Calculated properties

compound, symmetry, theory, result
BeGeAs2, I-42d, r²SCAN, D_calc 4.85 g/cm³; energy relative to competing phases -65 meV atom⁻¹; E_coh 3.59 eV atom⁻¹
Sc9Re12Ru8N6, P312, r²SCAN, D_calc 12.01 g/cm³; energy relative to competing phases 137 meV atom⁻¹; E_coh 6.64 eV atom⁻¹; DOS at EF 0.56 per eV per atom